Calculated properties

interface between largely disordered CuHf and a-ZrO₂, with 2 interfacial O atoms per nm²; r2SCAN with HSE06 band edges (remark: a learned potential made the glass; doubtful); barrier height ΦBp: 4.225 eV
a-Si₀.₈Al₀.₂O₁.₃₈N₀.₃₅ on 4H-SiC; r2SCAN with hybrid band edges (remark: a learned potential made the glass); valence band offset (semiconductor relative to the insulator): 2.075 eV